Simulation summary

In4BAs4Sb (#160) / hybrid DFT (HSE06) / density of states within about 0.2 eV of the Fermi level: 0.059 states/eV per atom
AgSr2 (#58) / MS-PBEl / density of states within about 0.2 eV of the Fermi level: 0.700 states/eV per atom